r²SCAN+rVV10 predicts that BaBi3 in Cmcm has an interband ε2 (0.5 eV) of 112, an interband ε2 (0.75 eV) of 39, an interband ε2 (1 eV) of 17, an interband ε2 (1.25 eV) of 13, an interband ε2 (1.5 eV) of 12 and an interband ε2 (2 eV) of 7.9.

r²SCAN+rVV10 gives C12H10Cl2N2S2 in Cc, #9 a calculated band gap of 2.67 eV.